crystal	space group	theory	result
Al3Si	Pmma	r²SCAN	volume of the unit cell 819.4 Å³; number of formula units Z 12
Al3As2B3Sb4	P3m1	AM05	volume of the unit cell 259.5 Å³; number of atoms in the cell 12
MoNbN2	P-6m2	GGA-PBEsol	volume of the unit cell 40.56 Å³; number of formula units Z 1; volume per atom 10.14 Å³
LuPd4In	F-43m	r²SCAN	volume of the unit cell 422.1 Å³; number of atoms in the cell 24
Ga12Ho4Rh	Im-3m	r²SCAN	volume of the unit cell (34 atoms) 617.1 Å³; volume per atom 18.15 Å³
LiPdGa2	Fm-3m	MACE-MPA-0 (machine-learned potential)	volume of the unit cell (Z = 4) 236.2 Å³
AgBSe2	I-42d	HSE	volume of the unit cell 304.7 Å³; number of formula units Z 4
BMg2Pd4Pt2	I4/mmm	GGA-PBEsol	volume of the unit cell (Z = 2) 257.9 Å³
MgLa2	I4/mmm	optB86b-vdW	volume of the unit cell 192.4 Å³; number of formula units Z 2; volume per atom 32.06 Å³
Mo2V3	R-3m	PET-MAD-S 1.6 (machine-learned potential)	volume of the unit cell (hexagonal axes, 15 atoms) 214.1 Å³
low-temperature triclinic iridium ditelluride	-	r²SCAN+rVV10	volume of the unit cell 365.2 Å³; number of atoms in the cell 15
AgAu2BiCa4	R-3m	r²SCAN	volume of the unit cell (hexagonal axes) 637.8 Å³; number of atoms in the cell 24
Li3Zn2	R-3m	GGA-PBEsol	volume of the unit cell (hexagonal axes) 218.9 Å³; number of atoms in the cell 15
CHf2	R-3m	r²SCAN	volume of the unit cell (hexagonal axes) 147.1 Å³; number of formula units Z 3; volume per atom 16.34 Å³
O8SiTi2Zr	Cmmm	rigid-ion Morse (force field)	volume of the unit cell 251.8 Å³; number of atoms in the cell 24
CsFeH6MgRb	P3m1	AM05	volume of the unit cell (10 atoms) 158.4 Å³